Computed values

monoclinic GaNbO4 (gallium niobium oxide) in P2/c was studied in DFT (r2SCAN) (remark: without LO-TO splitting), where its highest-frequency Γ mode without LO–TO splitting equals 827 cm-1.

Within DFT (r2SCAN), tetragonal intermetallic VNi5Ga4 in P4/mmm is found to have an average partial charge on vanadium by Bader partitioning of 1.00 e, an average partial charge on nickel by Bader partitioning of -0.46 e and an average partial charge on gallium by Bader partitioning of 0.33 e.